First-principles data

Formula & Space group & Functional & Energy spacing of the two uppermost valence bands [eV] \\
\hline
BiTaO4 & I41/a & r²SCAN & 0.00 \\
Ag$_{2}$PbHgBr$_{6}$ & R3, #146 & r2SCAN+rVV10 & 0.00 \\
Rb2K3NpO6 & C2/m & r²SCAN & 0.01 \\
Ba$_{3}$Sc$_{2}$Sb$_{4}$ & C2/m, #12 & r2SCAN+rVV10 & 0.71 \\
Ca(HF$_{2}$)$_{2}$ & Fddd, #70 & r²SCAN & 0.05 \\
TaMnCoGa & F-43m & r²SCAN & 0.00 \\
C$_{11}$H$_{8}$N$_{2}$ & Fdd2, #43 & r2SCAN+rVV10 & 0.00 \\
C3H5N & Pnma & r2SCAN+rVV10 & 0.00 \\
KVO$_{2}$(IO$_{3}$)$_{2}$ & P2$_{1}$/c, #14 & r²SCAN & 0.00 \\
Ba$_{2}$SeBr$_{2}$ & R$\bar{3}$m, #166 & r2SCAN+rVV10 & 0.00 \\
C$_{10}$H$_{11}$NO$_{2}$S & P$\bar{1}$, #2 & r2SCAN+rVV10 & 0.00 \\
C$_{8}$H$_{2}$N$_{10}$O$_{9}$ & Fdd2, #43 & r2SCAN+rVV10 & 0.00 \\